First-principles data

Pt2Nd2O7 (Fd-3m) by HSE06 hybrid DFT (remark: 4f moments left out) -> magnetic moment per formula unit 0.00 μB
ScHgCsI6 (I-4) by r2SCAN+rVV10 -> magnetic moment per formula unit 0.00 μB
RhCu2SiTe4 (I-42m) by HSE06 hybrid DFT (remark: the magnetic order is undecided) -> magnetic moment per formula unit 0.00 μB
K2Ni3O4 (C2/c) by r2SCAN meta-GGA -> magnetic moment per formula unit 0.00 μB
PdCo (R-3m) by revPBE -> magnetic moment per formula unit 2.15 μB
Ta3CrSr4O12 (Im-3m) by r2SCAN+U -> magnetic moment per formula unit 1.0 μB
BiZnEu (P63/mmc) by PBEsol+SOC (remark: another spin order may be lower) -> magnetic moment per formula unit 7.10 μB
AlYH6 (R-3m) by r2SCAN meta-GGA -> magnetic moment per formula unit 0.00 μB